[r²SCAN] Pb2Cd3Se3Te2 in R3m, in the unit cell of Hg2Cd3Se3Te2: mean nearest-neighbour distance = 2.696 angstrom, ⟨d_NN⟩ (Pb site, 4-fold coordination) = 2.905 angstrom
[HSE06] ZrTi4N2 (zirconium titanium nitride) in R-3m, V_Zr^0, cell size N_atoms = 28: mean density of states in a window of roughly ±0.4 eV centred on E_F = 0.583 states/eV per atom
[r²SCAN] Rb2Ga2O(OH)6 in Aea2: electron effective mass along the b axis = 0.44 mₑ, electron effective mass along a = 0.46 mₑ, conduction-band effective mass along c = 0.46 mₑ
[OFR2] tantalum(V) nitride in Cmcm: calculated electronic band gap = 1.26 eV
[r²SCAN+rVV10 with HSE06 band edges] Ir(111) (Fm-3m)/GeO2(10-10) (P3_121) contact, fit 2 (remark: this method failed a lab check: a barrier's change between two metals on one substrate): n-SBH = 1.94 eV, p-SBH = 3.49 eV
[HSE06] MgHgTe2 (magnesium mercury telluride) in P-4m2, under biaxial strain of +0.5% in the (001) plane (remark: without LO-TO splitting): highest optical phonon frequency at Γ = 248 cm⁻¹
[r²SCAN] NaPu4O12 (sodium plutonium oxide) in C2/m: total spin magnetization with SOC = 8.41 μB per formula unit
[r²SCAN] MgCoRhGe (magnesium cobalt rhodium germanide) in F-43m: 4p-projected electron count per Ge site in the occupied bands = 3.3, occupied Ge 4p band centre relative to E_F = -4.39 eV